DFT results

TiCuAl (space group P4/nmm, no. 129), in the unit cell of VCuAl | WC | calculated band gap Eg: 0.00 eV
YRhH6 (space group R-3m) | TASK | calculated band gap Eg: 1.88 eV
Mg4CuGa (space group C2/c) | r2SCAN | average QTAIM charge of Mg: 1.39 e | average QTAIM charge of Cu: -2.61 e | average QTAIM charge of Ga: -2.95 e
Cs₄Ta₃BiO₁₂ (space group Im3̄m, no. 229) | MACE-MPA-0 (machine-learned potential) | atomic volume: 15.3 A^3/atom
melt-quenched amorphous 80ZnO·20SiO₂ | r²SCAN+rVV10 (remark: a learned potential made the glass) | ε∞: 3.56 | total static dielectric constant: 11.1
SrLaZn₂Si₂(101̄1) surface (space group P3̄m1, no. 164), Zn-terminated, with Si beneath | r2SCAN | E_vac − EF: 3.52 eV
BaZn₂ (space group Imma, no. 74), Ca dopant on a Ba site, substitution level 1/8 | r2SCAN | energy of substitution: -0.08 eV
In2O3, F migration by the vacancy mechanism, bixbyite, on O's site, paired with a vacancy of O, charge +3 | HSE06 (remark: The guest and the vacancy have formal charges of one sign, so they may repel, and be kept together only by the definition; this method missed its lab check) | 3D migration barrier: 1.04 eV
WMo (space group Cmmm, no. 65) | HSE06 | electronic DOS in a window of about ±0.2 eV centered on the Fermi energy: 0.357 states/eV per atom | average vF: 9.883 10⁵ m/s
Bi₁₂HfO₂₀ (space group I23, no. 197), +2.4% biaxial strain parallel to (001) | r2SCAN | atomic volume: 17.0 A^3/atom
TiPd₄Au₂ (space group C2/m, no. 12) | r2SCAN | optical absorption per unit volume of a small spherical particle in water between 400 and 700 nm: 10 μm²/μm³ | optical absorption per unit volume of a small spherical particle in water between 700 and 1350 nm: 3.4 μm²/μm³
lanthanum dititanate (La₂Ti₂O₇) (space group P2₁, no. 4), N dopant on an O site, at (0.27, 0.66, 0.59), Wyckoff 2a | r²SCAN with HSE06 band edges | E(3+/2+) - E_VBM: 1.46 eV | E_CBM - E(3+/2+): 3.03 eV
YPd₁₄Sb (space group P4/mmm, no. 123) | r2SCAN | PDOS(EF) of yttrium 4d orbitals per eV per atom of Y: 0.20 | PDOS(EF) of palladium 4d orbitals per eV per atom of Pd: 0.98 | PDOS(EF) of antimony 5s orbitals per eV per atom of Sb: 0.11 | PDOS(EF) of antimony 5p orbitals per eV per atom of Sb: 0.40
Mg₅Ag₆Zn (space group Immm, no. 71) | r2SCAN | ωp: 7.47 eV | √⟨v_F²⟩: 12.0 ×10⁵ m/s | product of resistivity and mean free path: 10.9 ×10⁻¹⁶ Ω m² | minimum plasma frequency: 7.02 eV | ħω_p (max): 7.74 eV | ρ0λ along the best axis: 10.2 ×10⁻¹⁶ Ω m²
Ba₃Pd₄Au₄ (space group I4̄3m, no. 217) | r2SCAN | DOS at EF: 0.15 per eV per atom
wurtzite gallium monophosphide, holes | r²SCAN+SOC | max. power factor/τ (Seebeck magnitude ≥ 100 μV/K, T = 600 K): 21 ×10¹⁰ W/(m K² s)